crystal & space group & functional & result \\
\hline
LaY$_{2}$AlO (lanthanum yttrium aluminum oxide) & P4/mmm, No. 123 & r2SCAN meta-GGA & electric field gradient V$_{zz}$ at Al 0.73 ×10²¹ V/m²; η of the EFG at Al 0.00; Al quadrupolar coupling constant C$_{Q}$ (absolute value) 2.59 MHz; highest NQR transition frequency for Al 0.777 MHz; electric field gradient V$_{zz}$ at O -1.55 ×10²¹ V/m²; η of the EFG at O 0.00 \\
La$_{2}$Rh$_{4}$PdSn$_{3}$ intermetallic & P$\bar{4}$m2, No. 115 & r2SCAN meta-GGA & electric field gradient V$_{zz}$ at La -5.38 ×10²¹ V/m²; η of the EFG at La 0.99; La quadrupolar coupling constant C$_{Q}$ (absolute value) 26.8 MHz; highest NQR transition frequency for La 5.14 MHz; electric field gradient V$_{zz}$ at Pd -3.10 ×10²¹ V/m²; η of the EFG at Pd 0.00 \\
Mn$_{2}$Ni$_{9}$In intermetallic & P4/mmm, No. 123 & r2SCAN meta-GGA & electric field gradient V$_{zz}$ at Mn -0.13 ×10²¹ V/m²; η of the EFG at Mn 0.00; Mn quadrupolar coupling constant C$_{Q}$ (absolute value) 1.06 MHz; highest NQR transition frequency for Mn 0.319 MHz; electric field gradient V$_{zz}$ at In 0.94 ×10²¹ V/m²; η of the EFG at In 0.00 \\
Ti5NbIr2 & P-4m2 & r2SCAN meta-GGA & electric field gradient V$_{zz}$ at Nb 19.0 ×10²¹ V/m²; η of the EFG at Nb 0.00; Nb quadrupolar coupling constant C$_{Q}$ (absolute value) 147 MHz; highest NQR transition frequency for Nb 24.5 MHz \\
PbGa2UI8 & P2/m & r2SCAN+U & electric field gradient V$_{zz}$ at Pb -7.93 ×10²¹ V/m²; η of the EFG at Pb 0.46; electric field gradient V$_{zz}$ at Ga 3.73 ×10²¹ V/m²; η of the EFG at Ga 0.25; Ga quadrupolar coupling constant C$_{Q}$ (absolute value) 15.4 MHz; highest NQR transition frequency for Ga 7.79 MHz \\
Y$_{2}$Pt$_{4}$AlSi$_{3}$ (yttrium platinum aluminum silicide) & P$\bar{4}$m2, No. 115 & r2SCAN meta-GGA & electric field gradient V$_{zz}$ at Y 3.78 ×10²¹ V/m²; η of the EFG at Y 0.56; electric field gradient V$_{zz}$ at Al -1.39 ×10²¹ V/m²; η of the EFG at Al 0.00; Al quadrupolar coupling constant C$_{Q}$ (absolute value) 4.92 MHz; highest NQR transition frequency for Al 1.48 MHz \\
CaLa$_{2}$MoO$_{6}$ (calcium lanthanum molybdenum oxide) & P2$_{1}$/c, No. 14 & r2SCAN+U & electric field gradient V$_{zz}$ at Ca -1.88 ×10²¹ V/m²; η of the EFG at Ca 0.34; Ca quadrupolar coupling constant C$_{Q}$ (absolute value) 1.86 MHz; highest NQR transition frequency for Ca 0.394 MHz; electric field gradient V$_{zz}$ at La -12.9 ×10²¹ V/m²; η of the EFG at La 0.33 \\
CsHg5Br11 & C2/m & r2SCAN+rVV10 & electric field gradient V$_{zz}$ at Cs -6.92 ×10²¹ V/m²; η of the EFG at Cs 0.65; Cs quadrupolar coupling constant C$_{Q}$ (absolute value) 0.574 MHz; highest NQR transition frequency for Cs 0.117 MHz \\